DFT results

tetragonal thorium ruthenium silicide (ThRu2Si2) (space group I4/mmm, #139) by DFT-r2SCAN -> G 97 GPa, E-modulus 245 GPa
rhombohedral Ni3Se2 by DFT-r2SCAN -> G 53.8 GPa, E-modulus 140 GPa, Poisson's ratio 0.30, ρ 7.47 g/cm³, bulk modulus B 117 GPa, universal anisotropy index A^U 0.15 [expt.: density = 7.287 g/cm³ (rhombohedral, X-ray density)]
monoclinic ruthenium silicide (RuSi) (space group P2_1/c, #14) by DFT-r2SCAN -> G 90.6 GPa, E-modulus 238 GPa, Poisson's ratio 0.31, ρ 8.31 g/cm³, bulk modulus B 178 GPa, universal anisotropy index A^U 2.9 [expt.: RuSi (FeSi type, P213): density = 8.25 g/cm³]
ScPdP (space group Pnma) by DFT-r2SCAN -> G 75 GPa, E-modulus 192 GPa